Simulation summary

Task: estimate the r²SCAN+U result for PaCe₂O₄Se in P4/mmm.
Answer: theoretical insulating-spin bandgap 3.21 eV

Q: What does DFT (r2SCAN) give for BaGa(PO4)2 in C2/m?
A: The theoretical insulating-spin bandgap is 6.07 eV.

Q: What does r²SCAN+rVV10 give for U₂NaK₃Se₆ in C2/m?
A: The theoretical insulating-spin bandgap is 2.94 eV.